At the r²SCAN level, Co2RhPt2 in P41212 shows a cell volume V (20 atoms) of 269.2 Å³ and a volume per atom of 13.46 Å³.
At the LAK level, InAlN2 in P3m1, No. 156 shows a cell volume V (4 atoms) of 53.00 Å³.
At the r²SCAN level, Sr3CaAu6Sn4 in R-3m, No. 166 shows a cell volume V (hexagonal axes, 42 atoms) of 1035 Å³.
According to r²SCAN, BaNiC2 in P4/nmm has a cell volume V (8 atoms) of 168.0 Å³.
At the PBEsol level, CrNiPd6 in P4/mmm, No. 123 (remark: not the ground state; doubtful) shows a cell volume V of 110.7 Å³ and a number of atoms in the cell of 8.
According to r2SCAN+rVV10, Cu3Nb2N3S in Pca21, No. 29 has a cell volume V (Z = 8) of 921.6 Å³.
According to MACE-MPA-0 (machine-learned potential), HfSi6C4Ge3 in R3m has a cell volume V (hexagonal axes) of 623.3 Å³ and a number of formula units Z of 3.
According to r²SCAN, K3Pd4Au11 in P6/mmm, No. 191 has a cell volume V (Z = 1) of 371.0 Å³ and a volume per atom of 20.61 Å³.
At the r²SCAN level, Cu3SbS4 in P-43m, No. 215 shows a cell volume V (8 atoms) of 171.9 Å³.
At the r²SCAN level, LuCuSe2 in P3m1, No. 156 shows a cell volume V (4 atoms) of 89.20 Å³.
At the GAM level, RbCdP in P63/mmc, No. 194 shows a cell volume V of 189.8 Å³, a number of formula units Z of 2 and a volume per atom of 31.64 Å³.
At the MACE-MPA-0 (machine-learned potential) level, Ge5Si3C2 in R3m shows a cell volume V (hexagonal axes) of 530.9 Å³ and a number of formula units Z of 3.